First-principles data

Ca₃Sn₂PbSe₆ (space group No. 12)
functional: PBEsol
transverse sound velocity vt of the polycrystalline aggregate: 2.329 km s⁻¹
elastic Debye temperature θD: 259.4 K

Ag₃NbS₂Te₂ (space group No. 35)
functional: PBEsol
transverse sound velocity vt of the polycrystalline aggregate: 1.613 km s⁻¹
elastic Debye temperature θD: 175.7 K

Ba₆GaBiSb (space group No. 174)
functional: PET-MAD-S 1.6 (machine-learned potential)
transverse sound velocity vt of the polycrystalline aggregate: 1.538 km s⁻¹
elastic Debye temperature θD: 145.7 K

Mg₄GeSe₂S₃ (space group No. 8)
functional: PET-OMAD-S (machine-learned potential)
transverse sound velocity vt of the polycrystalline aggregate: 3.468 km s⁻¹
elastic Debye temperature θD: 429.5 K

LiSb₃O₄Cl₂ (space group No. 38)
functional: PBEsol
transverse sound velocity vt of the polycrystalline aggregate: 2.278 km s⁻¹
elastic Debye temperature θD: 299.4 K

CsSnTeS₂ (space group No. 1)
functional: r2SCAN
transverse sound velocity vt of the polycrystalline aggregate: 1.195 km s⁻¹
elastic Debye temperature θD: 119.4 K

LaY₂In₃Se₆ (space group No. 15)
functional: PET-OMat-S (machine-learned potential)
transverse sound velocity vt of the polycrystalline aggregate: 1.945 km s⁻¹
elastic Debye temperature θD: 207.1 K

Sr₂SiCN₄ (space group No. 12)
functional: PBEsol
transverse sound velocity vt of the polycrystalline aggregate: 2.299 km s⁻¹
elastic Debye temperature θD: 294.6 K